Calculated properties

MoMn3Te8 (#166) by r2SCAN+rVV10 (remark: doubtful) => cell volume V (hexagonal axes, Z = 3) 987.5 Å³
Zr5N4Se4 (#10) by r²SCAN => cell volume V (Z = 1) 231.0 Å³, volume per atom 17.77 Å³
Zr2CoSi (#26) by r²SCAN => cell volume V 139.8 Å³, number of atoms in the cell 8, volume per atom 17.47 Å³
HfNi2Si2 (#139) by PET-OMat-S (machine-learned potential) => cell volume V (Z = 2) 135.3 Å³, volume per atom 13.53 Å³
ZnCl2 (#33) by PBEsol => cell volume V (Z = 4) 301.6 Å³, volume per atom 25.13 Å³
zinc blende BeSe (#216) by GFN1-xTB (tight binding) => cell volume V 136.1 Å³, number of formula units Z 4
3R-TaS2 (#160) by vdW-DF3-opt2 => cell volume V (hexagonal axes, Z = 3) 172.6 Å³, volume per atom 19.18 Å³
ordered Sc3Te0.5Se0.5 (#38) by AM05 => cell volume V 349.3 Å³, number of atoms in the cell 16